Computed values

r²SCAN+U gives BiCu3Co4O12 (space group Im-3) a shear modulus of 131 GPa, a Young's modulus of 332 GPa, a Poisson ratio of 0.27, a density of 7.56 g/cm³, a hydrostatic bulk modulus of 243 GPa and a universal anisotropy index of 0.12.
r2SCAN predicts that Sr2Pt (space group Fm-3m) has a shear modulus of 14.6 GPa, a Young's modulus of 38.8 GPa, a Poisson ratio of 0.33, a density of 6.19 g/cm³, a hydrostatic bulk modulus of 37.8 GPa and a universal anisotropy index of 3.8.
r²SCAN+rVV10 gives orthorhombic Zr3InN (space group Cmcm) a shear modulus of 81 GPa and a Young's modulus of 204 GPa.
r2SCAN predicts that VNi9Al2 (space group P4/mmm) has a shear modulus of 108 GPa and a Young's modulus of 277 GPa.